Ti6Ga2As [P-62m]; PBEsol+DMFT; Sommerfeld coefficient γ: 22.914 mJ/(mol K²)
Pd₉Bi₂Te [No. 123]; DFT-r2SCAN; energy above the hull (EAH): 65 meV atom⁻¹; atomisation energy per atom: 3.84 eV/atom; D(EF): 0.91 per eV per atom; unenhanced Sommerfeld coefficient γ: 25.8 mJ/(mol K²); crystal density: 12.14 g/cm³; E_form (SOC): -0.152 eV/atom
Cu₂Zn₃ [No. 74]; DFT-r2SCAN; energy above the hull (EAH): 70 meV atom⁻¹; atomisation energy per atom: 2.49 eV/atom; D(EF): 0.24 per eV per atom; unenhanced Sommerfeld coefficient γ: 2.80 mJ/(mol K²); crystal density: 7.88 g/cm³
SrMgN [No. 63]; r2SCAN+rVV10; energy above the hull (EAH): 22 meV atom⁻¹; atomisation energy per atom: 3.61 eV/atom; D(EF): 0.29 per eV per atom; unenhanced Sommerfeld coefficient γ: 2.07 mJ/(mol K²); crystal density: 3.12 g/cm³
Sr5Mg2 [C2/c]; DFT-r2SCAN; energy above the hull (EAH): 64 meV atom⁻¹; atomisation energy per atom: 1.75 eV/atom; D(EF): 0.81 per eV per atom; unenhanced Sommerfeld coefficient γ: 13.30 mJ/(mol K²); crystal density: 2.45 g/cm³
Y4Bi2TeSe [P2/m]; r2SCAN+rVV10; energy above the hull (EAH): 46 meV atom⁻¹; atomisation energy per atom: 4.91 eV/atom; D(EF): 0.40 per eV per atom; unenhanced Sommerfeld coefficient γ: 7.44 mJ/(mol K²); crystal density: 7.09 g/cm³; E_form (SOC): -1.439 eV/atom
ordered Ta₀.₅Nb₀.₅W₂ [No. 12]; PBEsol+DMFT; Sommerfeld coefficient γ: 2.610 mJ/(mol K²)
V₃WAl₂C₂ [No. 156]; DFT-r2SCAN; energy above the hull (EAH): 45 meV atom⁻¹; atomisation energy per atom: 6.01 eV/atom; D(EF): 0.53 per eV per atom; unenhanced Sommerfeld coefficient γ: 10.00 mJ/(mol K²); crystal density: 7.06 g/cm³; E_form (SOC): -0.452 eV/atom
BaCaGaF7 [P2/c]; DFT-r2SCAN; heat capacity at constant volume (50 K): 46 J/(mol K); heat capacity at constant volume (100 K): 110 J/(mol K); heat capacity at constant volume (200 K): 184 J/(mol K); heat capacity at constant volume (298 K): 214 J/(mol K); heat capacity at constant volume (600 K): 239 J/(mol K); heat capacity at constant volume (1000 K): 246 J/(mol K)
CaYSi₃ [No. 63]; DFT-r2SCAN; energy above the hull (EAH): 74 meV atom⁻¹; atomisation energy per atom: 4.60 eV/atom; D(EF): 0.53 per eV per atom; unenhanced Sommerfeld coefficient γ: 6.25 mJ/(mol K²); crystal density: 3.42 g/cm³
Ag₂PO₄ [No. 139]; DFT-r2SCAN; vib. entropy (50 K): 33.6 J/(mol K); vib. entropy (100 K): 74.9 J/(mol K); vib. entropy (200 K): 138.6 J/(mol K); vib. entropy (298 K): 186.2 J/(mol K); vib. entropy (600 K): 287.7 J/(mol K); vib. entropy (1000 K): 371.0 J/(mol K)
Ti2Pt9Cu [P4/mmm]; DFT-r2SCAN; energy above the hull (EAH): 0.0 meV atom⁻¹; atomisation energy per atom: 6.06 eV/atom; D(EF): 0.82 per eV per atom; unenhanced Sommerfeld coefficient γ: 23.2 mJ/(mol K²); crystal density: 17.87 g/cm³; E_form (SOC): -0.672 eV/atom
AgTa3O8 [Ibam]; DFT-r2SCAN; heat capacity at constant volume (50 K): 46 J/(mol K); heat capacity at constant volume (100 K): 103 J/(mol K); heat capacity at constant volume (200 K): 182 J/(mol K); heat capacity at constant volume (298 K): 226 J/(mol K); heat capacity at constant volume (600 K): 275 J/(mol K); heat capacity at constant volume (1000 K): 290 J/(mol K)
LaFe2PN [Cmcm]; PBEsol+DMFT; Sommerfeld coefficient γ: 13.240 mJ/(mol K²)
PtAl with gallium occupying 2 out of 12 aluminum sites; DFT-r2SCAN; volume change relative to the constituent elements: -8.23 %; enthalpy of formation from the elements: -1.04 eV/atom; formation energy relative to competing phases: 0.00016 eV/atom
Ti₂GaC MAX phase, -1.5% biaxial strain parallel to (11-20); PBEsol+DMFT; Sommerfeld coefficient γ: 3.684 mJ/(mol K²)